First-principles data

Mg2PSe (R3m, #160); r2SCAN meta-GGA; isochoric specific heat capacity (298 K) 0.576 J/g·K
ZnMnSi2O6 (C2/c); r2SCAN+U; isochoric specific heat capacity (298 K) 0.618 J/g·K
Rb3CuO2 (P21/c); r2SCAN meta-GGA; isochoric specific heat capacity (298 K) 0.390 J/g·K
berlinite (aluminum phosphate) (P3121, #152); r2SCAN meta-GGA; isochoric specific heat capacity (298 K) 0.737 J/g·K